Calculated properties

compound & symmetry & method & remark & 300 K thermoelectric power (TEP) without doping [μV/K] & 600 K thermoelectric power (TEP) without doping [μV/K] & 900 K thermoelectric power (TEP) without doping [μV/K] \\
\hline
YAuTe$_2$ & Amm2 & r2SCAN with spin–orbit coupling & The undoped crystal's own electrons and holes change the coefficient by 10 μV/K or more up to 10²¹ per cm³ at 300 K, up to 10²¹ at 600 K and up to 10²¹ at 900 K, and the second set's often at heavier doping and lower temperature too. Those values, of which some even have their sign reversed, hang on the overlap, and on giving electrons and holes the same relaxation time. r2SCAN can close a real gap. HSE06 gives these bands no gap & -1 & -3 & -4 \\
Rb3As & P63/mmc & r2SCAN with spin–orbit coupling & The undoped crystal's own electrons and holes change the coefficient by 10 μV/K or more up to 10¹⁹ per cm³ at 300 K, up to 10²⁰ at 600 K and up to 10²¹ at 900 K, and the second set's often at heavier doping and lower temperature too. Those values, of which some even have their sign reversed, hang on the gap, and on giving electrons and holes the same relaxation time. r2SCAN usually makes a gap too narrow. HSE06 gives these bands a gap of 0.39 eV & -253 & -146 & -127 \\